| Compound | observed | Functional | Remark | Result |
|---|---|---|---|---|
| In0.8125Ga0.1875As0.0625P0.9375/InAlAs (In fraction 0.125) heterojunction on a (001) GaP0.5Sb0.5 substrate | - | HSE06 + spin-orbit coupling | - | electron barrier from the first layer into the second 0.369 eV; hole barrier from the first layer into the second 0.030 eV; calculated first layer's gap 1.467 eV; calculated second layer's gap 1.866 eV |
| β-(Al0.375Ga0.625)2O3/β-(Al0.75Ga0.25)2O3 heterojunction on a (010) β-(Al0.375Ga0.625)2O3 substrate | - | a dielectric-dependent hybrid + spin-orbit coupling | - | electron barrier from the first layer into the second 0.731 eV; calculated first layer's gap 5.97 eV; calculated second layer's gap 6.86 eV |
| SiGe (Ge fraction 0.46875)/GeSn (Sn fraction 0.03125) heterojunction on a (001) Ge substrate | - | HSE06 + spin-orbit coupling | - | electron barrier from the first layer into the second 0.339 eV; hole barrier from the first layer into the second -0.371 eV; calculated first layer's gap 0.646 eV; calculated second layer's gap 0.614 eV |
| Ba0.5Sr0.5TiO3/AgTa0.5Nb0.5O3 heterojunction on a (001) KTaO3 substrate | - | a dielectric-dependent hybrid + spin-orbit coupling | this method failed a lab check: barrier for electrons | electron barrier from the first layer into the second -0.161 eV |
| BaSn0.25Ti0.75O3/barium titanate heterojunction on a (001) BaSn0.25Ti0.75O3 substrate | - | a dielectric-dependent hybrid + spin-orbit coupling | this method failed a lab check: barrier for electrons | electron barrier from the first layer into the second -0.0146 eV |
| Sr0.5Pb0.5HfO3/BiYO3 heterojunction on a (001) La0.5Y0.5LuO3 substrate | - | a dielectric-dependent hybrid + spin-orbit coupling | this method failed a lab check: barrier for electrons | electron barrier from the first layer into the second -0.455 eV |
| InAsSb (Sb fraction 0.375)/Al0.125Ga0.875As0.3125Sb0.6875 heterojunction on a (001) GaSb substrate | - | HSE06 + spin-orbit coupling | a layer has next to no gap | electron barrier from the first layer into the second 0.525 eV; hole barrier from the first layer into the second -0.074 eV; calculated first layer's gap 0.022 eV; calculated second layer's gap 0.473 eV |
| CdSSe (Se fraction 0.125)/Zn0.4375Cd0.5625S0.6875Te0.3125 heterojunction on a (110) InP substrate | - | HSE06 + spin-orbit coupling | - | electron barrier from the first layer into the second 0.293 eV; calculated first layer's gap 1.96 eV |
| silicon/SiGe (Ge fraction 0.25) heterojunction on a (110) Si0.75Ge0.25 substrate | the interface of Si with Si0.75Ge0.25: conduction band offset = 20 meV (Si0.75Ge0.25's edge is the higher, film, SiGe compressively strained on unstrained Si, type II, heavily doped, uncertainty at least 60 meV, X-ray photoelectron spectroscopy), valence band offset = 180 meV (Si0.75Ge0.25's edge is the higher, film, strained, on unstrained Si (y = 0), error 60 meV, in situ x-ray photoemission) | HSE06 + spin-orbit coupling | - | electron barrier from the first layer into the second 0.134 eV; hole barrier from the first layer into the second -0.152 eV; calculated first layer's gap 1.052 eV; calculated second layer's gap 1.035 eV |
| InGaAs (In fraction 0.8125)/In0.5Al0.1875Ga0.3125As0.625P0.375 heterojunction on a (001) InP substrate | - | HSE06 + spin-orbit coupling | - | electron barrier from the first layer into the second 0.474 eV; hole barrier from the first layer into the second 0.287 eV; calculated first layer's gap 0.421 eV; calculated second layer's gap 1.18 eV |
| InGaP (In fraction 0.625)/InAlP (In fraction 0.5) heterojunction on a (001) GaAs substrate | - | HSE06 + spin-orbit coupling | - | electron barrier from the first layer into the second 0.137 eV; hole barrier from the first layer into the second 0.318 eV; calculated first layer's gap 1.745 eV; calculated second layer's gap 2.199 eV |
| KTa0.5Nb0.5O3/La0.5Y0.5ScO3 heterojunction on a (001) KNbO3 substrate | - | a dielectric-dependent hybrid + spin-orbit coupling | this method failed a lab check: barrier for electrons | electron barrier from the first layer into the second 2.97 eV |
| gallium phosphide/AlAsP (P fraction 0.9375) heterojunction on a (001) GaP substrate | - | HSE06 + spin-orbit coupling | - | electron barrier from the first layer into the second -0.613 eV; hole barrier from the first layer into the second 0.530 eV; calculated first layer's gap 2.22 eV; calculated second layer's gap 2.14 eV |
| gallium antimonide/Al0.75Ga0.25As0.1875Sb0.8125 heterojunction on a (001) Al0.75Ga0.25As0.1875Sb0.8125 substrate | - | HSE06 + spin-orbit coupling | - | electron barrier from the first layer into the second 0.328 eV; hole barrier from the first layer into the second 0.477 eV; calculated first layer's gap 0.628 eV; calculated second layer's gap 1.43 eV |
| HgMgTe (Hg fraction 0.25)/indium antimonide heterojunction on a (110) Hg0.25Mg0.75Te substrate | - | HSE06 + spin-orbit coupling | this method failed a lab check: barrier for electrons | electron barrier from the first layer into the second -0.541 eV |
| SiGe (Ge fraction 0.1875)/SiGe (Ge fraction 0.59375) heterojunction on a (001) Si substrate | - | HSE06 + spin-orbit coupling | - | electron barrier from the first layer into the second 0.155 eV; hole barrier from the first layer into the second -0.422 eV; calculated first layer's gap 0.980 eV; calculated second layer's gap 0.713 eV |
| In0.125Al0.8125Ga0.0625As/aluminum arsenide heterojunction on a (001) Al0.25Ga0.75As substrate | - | HSE06 + spin-orbit coupling | - | electron barrier from the first layer into the second -0.074 eV; hole barrier from the first layer into the second 0.168 eV; calculated first layer's gap 1.883 eV; calculated second layer's gap 1.977 eV |
| aluminum antimonide/AlGaSb (Al fraction 0.6875) heterojunction on a (001) GaSb substrate | - | HSE06 + spin-orbit coupling | - | electron barrier from the first layer into the second 0.024 eV; hole barrier from the first layer into the second -0.144 eV; calculated first layer's gap 1.456 eV; calculated second layer's gap 1.335 eV |
| PbSnO3/YGa0.25In0.75O3 on PbSnO3(001) | - | a dielectric-dependent hybrid + spin-orbit coupling | this method failed a lab check: barrier for electrons | electron barrier from the first layer into the second 1.19 eV |
| β-AlGaO3/β-Al0.5In0.25Ga1.25O3 heterojunction on a (010) β-Ga2O3 substrate | - | a dielectric-dependent hybrid + spin-orbit coupling | - | electron barrier from the first layer into the second -0.854 eV; calculated first layer's gap 6.116 eV; calculated second layer's gap 5.172 eV |
| KTa0.75Nb0.25O3/sodium niobate heterojunction on a (001) KTa0.75Nb0.25O3 substrate | - | a dielectric-dependent hybrid + spin-orbit coupling | this method failed a lab check: barrier for electrons | electron barrier from the first layer into the second -0.115 eV |
| In0.125Ga0.875As0.75P0.25/gallium arsenide heterojunction on a (001) GaAs substrate | - | HSE06 + spin-orbit coupling | - | electron barrier from the first layer into the second 0.005 eV; hole barrier from the first layer into the second -0.077 eV; calculated first layer's gap 1.377 eV; calculated second layer's gap 1.304 eV |
| YGaO3/Ca0.5Pb0.5TiO3 heterojunction on a (001) YGaO3 substrate | - | a dielectric-dependent hybrid + spin-orbit coupling | this method failed a lab check: barrier for electrons | electron barrier from the first layer into the second -2.43 eV |
| Si0.4375Ge0.5625/Si0.03125Ge0.96875 on Si(001) | - | HSE06 + spin-orbit coupling | - | electron barrier from the first layer into the second 0.178 eV; hole barrier from the first layer into the second -0.429 eV; calculated first layer's gap 0.733 eV; calculated second layer's gap 0.483 eV |
| InAlP (In fraction 0.3125)/In0.25Al0.5625Ga0.1875As0.3125P0.6875 heterojunction on a (001) GaAs substrate | - | HSE06 + spin-orbit coupling | - | electron barrier from the first layer into the second 0.128 eV; hole barrier from the first layer into the second -0.249 eV; calculated first layer's gap 2.087 eV; calculated second layer's gap 1.966 eV |
| Al0.5Ga0.5As0.875Sb0.125/GeSn (Sn fraction 0.0625) heterojunction on a (110) Ge substrate | - | HSE06 + spin-orbit coupling | this method failed a lab check: barrier for electrons | electron barrier from the first layer into the second -0.304 eV |
| AlGaP (Al fraction 0.6875)/In0.1875Al0.75Ga0.0625As heterojunction on a (110) AlAs0.4375P0.5625 substrate | - | HSE06 + spin-orbit coupling | - | electron barrier from the first layer into the second -0.099 eV; hole barrier from the first layer into the second -0.636 eV; calculated first layer's gap 2.143 eV; calculated second layer's gap 1.408 eV |
| SiGe (Ge fraction 0.75)/silicon heterojunction on a (001) Si0.875Ge0.125 substrate | - | HSE06 + spin-orbit coupling | - | electron barrier from the first layer into the second -0.349 eV; hole barrier from the first layer into the second 0.728 eV; calculated first layer's gap 0.668 eV; calculated second layer's gap 1.05 eV |
| AlAsSb (Sb fraction 0.5)/InGaAs (In fraction 0.375) heterojunction on a (001) InP substrate | - | HSE06 + spin-orbit coupling | - | electron barrier from the first layer into the second -0.874 eV; hole barrier from the first layer into the second -0.091 eV; calculated first layer's gap 1.566 eV; calculated second layer's gap 0.602 eV |
| indium arsenide/In0.0625Al0.5625Ga0.375As0.375Sb0.625 heterojunction on a (001) InP substrate | - | HSE06 + spin-orbit coupling | - | electron barrier from the first layer into the second 1.21 eV; hole barrier from the first layer into the second -0.181 eV; calculated first layer's gap 0.319 eV; calculated second layer's gap 1.34 eV |
| Si0.40625Ge0.53125Sn0.0625/GeSn (Sn fraction 0.03125) heterojunction on a (001) Si0.0625Ge0.9375 substrate | - | HSE06 + spin-orbit coupling | - | electron barrier from the first layer into the second 0.086 eV; hole barrier from the first layer into the second -0.284 eV; calculated first layer's gap 0.808 eV; calculated second layer's gap 0.610 eV |
| HgMgTe (Hg fraction 0.625)/magnesium telluride heterojunction on a (110) CdTe substrate | - | HSE06 + spin-orbit coupling | - | electron barrier from the first layer into the second 1.380 eV; hole barrier from the first layer into the second 0.750 eV; calculated first layer's gap 0.762 eV; calculated second layer's gap 2.891 eV |